Simulation summary

Compound  Symmetry  Case  Functional  Remark  Result
Rb2MnBr4  I4/mmm  -  GGA-PBEsol  not the ground state  enthalpy of formation -1.4 eV atom⁻¹
(100)-oriented K2CaZr(C2O4)4·8H2O surface  I-4  top layer O, then O (out of 3 O), C, half a plane of H, C, 2 O (out of 3 O), O, 2 H, 2 O and O, from the bulk band edges  r²SCAN+rVV10  -  E_vac − E_CBM 3.8 eV
Zn2GaO2N  Cmc2_1  O vacancy  r²SCAN with HSE06 band edges  further charges may be stable  zero-phonon line for electron capture in charge state +1 1.33 eV; lattice reorganization energy λ (e⁻ capture, initial q = +1) 0.83 eV; ⟨ħω⟩ (e⁻ capture, initial q = +1) 30 meV; lower-bound estimate of the Huang–Rhys parameter S for electron trapping in charge state +1 27.5; classical NMP barrier (e⁻ capture, initial charge state +1) 0.08 eV
BaCaPtAl  R3m  -  r²SCAN+rVV10  -  geometric thickness of one layer (without vdW radii) 3.94 Å; single-layer strain on separation from the parent crystal 2.4 %; interlayer distance in the bulk crystal 8.12 Å; shortest interlayer contact distance d_min 4.55 Å
Hf4RhIn  P4/mmm  -  r²SCAN  -  cell parameter a 3.250 Å; unit cell dimension c 11.57 Å; ρ_calc 12.65 g/cm3; mean nearest-neighbour distance 2.956 Å; shortest Hf–X distance (X in the first shell) 2.826 Å; maximum first-shell bond length around hafnium 3.287 Å
Rh2IrPt  Pmmm  -  r²SCAN  -  L* value 91; CIELAB a* -1; b* 2; C*ab 2
PbHfF6  Cmme  -  r²SCAN  -  ρ_calc 7.42 g/cm3
Co2RhTe6  C2/m  -  r²SCAN  -  enthalpy of formation -0.3 eV atom⁻¹
ZrPd14Ag  P4/mmm  -  r²SCAN  -  worst-axis ρ0λ 12.9 ×10⁻¹⁶ Ω m²
Li2MgIn  Fm-3m  -  HSE  -  computed Eg 0.0 eV
Rb3NaZn2H8  P-3m1  -  r²SCAN  -  enthalpy of formation -0.3 eV atom⁻¹
amorphous zirconium yttrium oxide (Zr0.69Y0.31O1.845)  -  -  r²SCAN+rVV10  a learned potential made the glass; this method failed its lab check; its conductivities tend to be low  κAF at 600 K 1.16 W m⁻¹ K⁻¹
AgIn2Sn  P4/mmm  -  r²SCAN  -  Ag 4d PDOS at EF (states/eV/Ag atom) 0.045; In 5s PDOS at EF (states/eV/In atom) 0.15; In 5p PDOS at EF (states/eV/In atom) 0.27; Sn 5s PDOS at EF (states/eV/Sn atom) 0.087; Sn 5p PDOS at EF (states/eV/Sn atom) 0.35
CaCdAgIn  F-43m  -  PET-OMAD-S (machine-learned potential)  -  frequency of the lowest Γ-point optical mode (negative values denote imaginary frequencies) 77.55 1/cm
Sr2Mg3ZnSn4  P-4m2  -  r²SCAN  -  real permittivity ε′ at 633 nm 13; ε″(633 nm) 18
P2O2Se  I4/mmm  -  SevenNet-0 (machine-learned potential)  -  frequency of the lowest Γ-point optical mode (negative values denote imaginary frequencies) -377.4 1/cm